DFT results

| crystal | space group | system | method | result | lab value |
|---|---|---|---|---|---|
| tetragonal LiPdH | P4/mmm | element: H | r2SCAN, harmonic | upper bound over lower bound of the lowest forbidden phonon frequency range (DFT-r2SCAN, 1 if there is none) 1.08; phonon zero-point energy computed with the r2SCAN functional 70.5 meV/atom; r²SCAN-calculated S_vib at 298 K 63.3 J/(mol K); average vibrational frequency of H (r2SCAN) 691 cm-1; average force constant of the H atoms from the r2SCAN meta-GGA 31 N/m; 1D u_rms(H) at 0 K (r2SCAN) 0.1648 angstrom | - |
| rhombohedral Ti₂SnB | R-3m | - | r2SCAN, harmonic | upper bound over lower bound of the lowest forbidden phonon frequency range (DFT-r2SCAN, 1 if there is none) 1.48; phonon zero-point energy computed with the r2SCAN functional 56.9 meV/atom; r²SCAN-calculated S_vib at 298 K 94.4 J/(mol K) | - |
| hexagonal K₇NaSe₃ | P6₃mc | element: K | r2SCAN+rVV10, harmonic | upper bound over lower bound of the lowest forbidden phonon frequency range (DFT-r2SCAN, 1 if there is none) 1; phonon zero-point energy computed with the r2SCAN functional 17.6 meV/atom; r²SCAN-calculated S_vib at 298 K 520 J/(mol K); average vibrational frequency of K (r2SCAN) 95 cm-1; force constant averaged over K atoms (DFT, r2SCAN with dispersion) 25 N/m; 1D u_rms(K) at 0 K (r2SCAN) 0.0756 angstrom | - |
| AgCdI3 | Cc | element: Ag | r2SCAN, harmonic | upper bound over lower bound of the lowest forbidden phonon frequency range (DFT-r2SCAN, 1 if there is none) 1.46; phonon zero-point energy computed with the r2SCAN functional 14.2 meV/atom; r²SCAN-calculated S_vib at 298 K 278.5 J/(mol K); average vibrational frequency of Ag (r2SCAN) 63 cm-1; average force constant of the Ag atoms from the r2SCAN meta-GGA 35 N/m; 1D u_rms(Ag) at 0 K (r2SCAN) 0.0627 angstrom | - |
| cubic HfPtSn | F-43m | - | r2SCAN, harmonic | upper bound over lower bound of the lowest forbidden phonon frequency range (DFT-r2SCAN, 1 if there is none) 1.08; phonon zero-point energy computed with the r2SCAN functional 25.4 meV/atom; r²SCAN-calculated S_vib at 298 K 111.6 J/(mol K) | - |
| SbO2F | Pnma | - | r2SCAN+rVV10, harmonic | upper bound over lower bound of the lowest forbidden phonon frequency range (DFT-r2SCAN, 1 if there is none) 1.01; phonon zero-point energy computed with the r2SCAN functional 71.2 meV/atom; r²SCAN-calculated S_vib at 298 K 75.6 J/(mol K) | - |
| ZrV2O7 | R-3 | - | r2SCAN, harmonic | upper bound over lower bound of the lowest forbidden phonon frequency range (DFT-r2SCAN, 1 if there is none) 1.14; phonon zero-point energy computed with the r2SCAN functional 72.6 meV/atom; r²SCAN-calculated S_vib at 298 K 215 J/(mol K) | - |
| BeSi2O5 | Ccc2 | - | r2SCAN, harmonic | upper bound over lower bound of the lowest forbidden phonon frequency range (DFT-r2SCAN, 1 if there is none) 1.04; phonon zero-point energy computed with the r2SCAN functional 106.2 meV/atom; r²SCAN-calculated S_vib at 298 K 99.2 J/(mol K) | - |
| K4OBr2 | I4/mmm | element: K | r2SCAN+rVV10, harmonic | upper bound over lower bound of the lowest forbidden phonon frequency range (DFT-r2SCAN, 1 if there is none) 1.2; phonon zero-point energy computed with the r2SCAN functional 22.9 meV/atom; r²SCAN-calculated S_vib at 298 K 310.1 J/(mol K); r2SCAN harmonic phonon heat capacity at 298 K 167.3 J/(mol K); average vibrational frequency of K (r2SCAN) 110 cm-1; 1D u_rms(K) at 298 K (r2SCAN) 0.193 angstrom | - |
| cubic CuBe₂ | Fd-3m | - | r2SCAN, harmonic | upper bound over lower bound of the lowest forbidden phonon frequency range (DFT-r2SCAN, 1 if there is none) 1.44; phonon zero-point energy computed with the r2SCAN functional 75.3 meV/atom; r²SCAN-calculated S_vib at 298 K 49.8 J/(mol K) | - |
| tetragonal Ba₃CaTb₈Pd₄O₂₀ | I4 | - | r2SCAN, harmonic | upper bound over lower bound of the lowest forbidden phonon frequency range (DFT-r2SCAN, 1 if there is none) 1.24; phonon zero-point energy computed with the r2SCAN functional 52.6 meV/atom; r²SCAN-calculated S_vib at 298 K 907 J/(mol K) | - |
| RuRhSb2 | P21/m | element: Sb | r2SCAN, harmonic | upper bound over lower bound of the lowest forbidden phonon frequency range (DFT-r2SCAN, 1 if there is none) 1; phonon zero-point energy computed with the r2SCAN functional 29.0 meV/atom; r²SCAN-calculated S_vib at 298 K 137.2 J/(mol K); average vibrational frequency of Sb (r2SCAN) 153 cm-1; average force constant of the Sb atoms from the r2SCAN meta-GGA 185 N/m; 1D u_rms(Sb) at 0 K (r2SCAN) 0.0323 angstrom | - |
| Li3Cu2SbO6 | C2/c | - | r2SCAN, harmonic | upper bound over lower bound of the lowest forbidden phonon frequency range (DFT-r2SCAN, 1 if there is none) 1; phonon zero-point energy computed with the r2SCAN functional 64.6 meV/atom; r²SCAN-calculated S_vib at 298 K 226 J/(mol K) | - |
| rhombohedral TlLaS₂ | R-3m | element: Tl | r2SCAN+rVV10, harmonic | upper bound over lower bound of the lowest forbidden phonon frequency range (DFT-r2SCAN, 1 if there is none) 1.12; phonon zero-point energy computed with the r2SCAN functional 24.7 meV/atom; r²SCAN-calculated S_vib at 298 K 168.4 J/(mol K); r2SCAN harmonic phonon heat capacity at 298 K 95.6 J/(mol K); average vibrational frequency of Tl (r2SCAN) 42 cm-1; square root of the one-axis MSD of thallium atoms at 298 K from vdW-corrected r²SCAN 0.156 angstrom | - |
| tetragonal lithium beryllium silicate (Li2BeSiO4) | I-4 | - | r2SCAN, harmonic | upper bound over lower bound of the lowest forbidden phonon frequency range (DFT-r2SCAN, 1 if there is none) 1.08; phonon zero-point energy computed with the r2SCAN functional 98.1 meV/atom; r²SCAN-calculated S_vib at 298 K 86.4 J/(mol K) | - |
| tetragonal caesium metaperiodate (CsIO4) | I4₁/a | - | r2SCAN, harmonic | upper bound over lower bound of the lowest forbidden phonon frequency range (DFT-r2SCAN, 1 if there is none) 2.02; phonon zero-point energy computed with the r2SCAN functional 56.8 meV/atom; r²SCAN-calculated S_vib at 298 K 194.4 J/(mol K) | CsIO4 (Pnma): standard entropy = 184 J/(mol K) (298 K) |